With HSE06 hybrid DFT, we obtain for ClO3Rb (P2_1/m) (same cell size and shape as KO3Cl) a computed direct band gap of 7.479 eV. Calculations on Mg3O4Zn (Pmmm) ((100) plane strained biaxially by +1%) with DFT (PBEsol) yield a computed direct band gap of 3.265 eV. Calculations on zinc-blende PoZn with B3LYP yield a computed direct band gap of 0.506 eV. With DFT (PBEsol), we obtain for Al2As2GaP (Imm2) (biaxially strained by -3% in the (100) plane, cell otherwise fixed) a computed direct band gap of 1.528 eV.